| formula | symmetry | method | result |
|---|---|---|---|
| orthorhombic MoPt2Ge2Si | Pmc2_1 | r2SCAN | 4d-projected local density of states at the Fermi level per eV per molybdenum atom 0.49; 5d-projected local density of states at the Fermi level per eV per platinum atom 0.13; 4s-projected local density of states at the Fermi level per eV per germanium atom 0.021; 4p-projected local density of states at the Fermi level per eV per germanium atom 0.098; 3p-projected local density of states at the Fermi level per eV per silicon atom 0.14 |
| tetragonal Zr4Co3Ga16 | P4/mmm | r2SCAN | 4d-projected local density of states at the Fermi level per eV per zirconium atom 0.72; 3d-projected local density of states at the Fermi level per eV per cobalt atom 0.67; 4s-projected local density of states at the Fermi level per eV per gallium atom 0.035; 4p-projected local density of states at the Fermi level per eV per gallium atom 0.14 |
| Au5In4 | C2/m | r2SCAN | 5d-projected local density of states at the Fermi level per eV per gold atom 0.072; 5s-projected local density of states at the Fermi level per eV per indium atom 0.11; 5p-projected local density of states at the Fermi level per eV per indium atom 0.26 |
| La6FeGa2 | P-62m | r2SCAN | 5d-projected local density of states at the Fermi level per eV per lanthanum atom 0.63; 4f-projected local density of states at the Fermi level per eV per lanthanum atom 0.079; 3d-projected local density of states at the Fermi level per eV per iron atom 0.49; 4s-projected local density of states at the Fermi level per eV per gallium atom 0.011; 4p-projected local density of states at the Fermi level per eV per gallium atom 0.42 |